crystal  space group  case  method  remark  ΔE_f(q = +2) with the Fermi energy at the VBM [eV]  ΔE_f(q = +1) with the Fermi energy at the VBM [eV]  ΔE_f(q = 0) with the Fermi energy at the VBM [eV]
BiGaTeO6  No. 149  Bi on the Ga site, in the growth that favours it most  r2SCAN with HSE06 band edges  further charges may be stable  -0.45  0.97  1.97